First-principles data

r2SCAN+rVV10 predicts that La2 S1 Sb1 [R3̄m, No. 166] has an absolute value of the nuclear quadrupole coupling constant of antimony of 23.6 MHz, a Sb NQR frequency ν_NQR (highest line) of 7.07 MHz, a zz component of the S electric-field-gradient tensor in its principal axis system of -1.21 ×10²¹ V/m², an EFG asymmetry (S) of 0.00, an absolute value of the nuclear quadrupole coupling constant of sulfur of 2.03 MHz and a S NQR frequency ν_NQR (highest line) of 1.01 MHz.
r2SCAN+U predicts that CoCmO₃ [R3̄c, No. 167] has an absolute value of the nuclear quadrupole coupling constant of oxygen of 5.67 MHz and an O NQR frequency ν_NQR (highest line) of 1.70 MHz.
r2SCAN+U gives As1 Cu1 O6 Te1 [P3̄1c, No. 163] an absolute value of the nuclear quadrupole coupling constant of arsenic of 16.0 MHz, an As NQR frequency ν_NQR (highest line) of 7.98 MHz, a zz component of the Te electric-field-gradient tensor in its principal axis system of 5.69 ×10²¹ V/m², an EFG asymmetry (Te) of 0.00, a zz component of the O electric-field-gradient tensor in its principal axis system of -12.9 ×10²¹ V/m² and an EFG asymmetry (O) of 0.71.
r2SCAN gives Co2 Mo1 Ta3 [Fmm2, No. 42] an absolute value of the nuclear quadrupole coupling constant of cobalt of 13.5 MHz and a Co NQR frequency ν_NQR (highest line) of 2.86 MHz.